Computed values

Q: What does r²SCAN+rVV10 give for Eu₂SBr₂ (R-3m, rhombohedral)?
A: The ΔEf is -2.34 eV atom⁻¹.

Task: estimate the PBEsol+DMFT result for Co-site Pd (4-fold site) in Co₅B₂P (Fmmm, orthorhombic) (substitution level 1/20).
Answer: largest long-lived d-shell local moment in the paramagnetic state 0.383 μB and largest instantaneous d-electron local moment 1.471 μB

Q: What does r²SCAN give for Sr₄MgAg₃ (Pmm2, orthorhombic)?
A: The C_abs/V of a small sphere in water (400–700 nm) is 51 μm²/μm³ and the C_abs/V of a small sphere in water (700–1350 nm) is 5.8 μm²/μm³.

Q: What does r²SCAN+rVV10 give for ZTO glass (Sn:Zn = 52:48) (remark: a learned potential made the glass)?
A: The 300 K min. thermal conductivity (Cahill-Pohl) is 0.96 W m⁻¹ K⁻¹, the glass-limit thermal conductivity from Cahill's formula for T ≫ ΘD is 1.1 W m⁻¹ K⁻¹, the longitudinal acoustic velocity is 5.24 km s⁻¹ and the transverse sound velocity is 2.65 km s⁻¹.

Q: What does r²SCAN give for K3Rh2O6 (R-3)?
A: The mean atomic volume is 16.0 Å^3/atom.

Q: What does r²SCAN give for UPu₄S₁₀ (I4/m, tetragonal)?
A: The μ_0M_s is 0.62 T.

Task: estimate the r²SCAN+rVV10 result for monoclinic Pd₅B₂(100) on orthorhombic Hf₃AlN(001).
Answer: interface separation energy 3.98 J m⁻², minimum atom–atom distance between film and substrate 2.47 angstrom and ΔΦ (film relative to the substrate) 0.759 eV

Q: What does r²SCAN give for Pd₂AgAl₃ (P4/mmm, tetragonal)?
A: The NN Pd–Al separation is 2.61 angstrom and the NN Ag–Al separation is 2.77 angstrom.

Task: estimate the r²SCAN+rVV10 result for cubic AuZn(100) on monoclinic HfZrO₄(001) [ferroelectric hafnia (100)] (remark: this method failed a lab check: work of separation).
Answer: interface separation energy 1.17 J m⁻²

Task: estimate the r²SCAN+rVV10 with HSE06 band edges result for orthorhombic SrSi₆N₈(100) with a trigonal Ti₂O(10-10) overlayer (remark: this method failed a lab check: a barrier's change between two metals on one substrate).
Answer: Schottky barrier to the conduction band 1.13 eV and Schottky barrier to the valence band 3.31 eV

Q: What does r²SCAN+rVV10 give for Ca₃SbBO₃ (P6₃/mmc, hexagonal)?
A: The largest principal value of the r2SCAN BTE lattice thermal conductivity tensor at 300 K is 3.66 W m⁻¹ K⁻¹.

Task: estimate the r²SCAN result for Nb₃Au₂ (I4/mmm, tetragonal) (-1.5% uniaxial deformation along [100]).
Answer: lowest zone-center optical phonon frequency (negative if imaginary) 89.17 cm-1